At the DFT-PBEsol level, ordered PbHf0.5Zr0.5O3 (space group P1, No. 1) shows a maximum first-shell bond length around zirconium of 2.246 Å.